Calculated properties

| crystal | space group | theory | cell volume per atom [Å³ per atom] |
|---|---|---|---|
| YBiHf2O8 | P2 | r²SCAN | 12.9 |